| compound | symmetry | theory | remark | result |
|---|---|---|---|---|
| ScZrRu4Al4 | #65 | DFT (r2SCAN) | - | magnetic moment 0.00 μB/formula unit |
| La2ThN3 | #139 | DFT (PBE) | - | net moment 0.00 μB/formula unit |
| LaCu6Ta4Tc4O24 | #195 | r²SCAN+U | - | net moment 0.00 μB/formula unit |
| Mn4Zn3GaPb4 | #38 | DFT (r2SCAN) | not the ground state | net magnetic moment 14.45 μB/formula unit |
| Ag2CdSnS4 | #82 | r²SCAN+rVV10 | - | net magnetic moment 0.00 μB per formula unit |
| D0a TiCu3 | - | DFT (r2SCAN) | - | magnetic moment per formula unit 0.00 μB |
| Cs3NbBr7 | #8 | r²SCAN+rVV10 | - | magnetic moment per formula unit 1.00 μB |
| α-Sr3(PO4)2 | R-3m | DFT (r2SCAN) | - | total magnetic moment 0.00 μB per formula unit |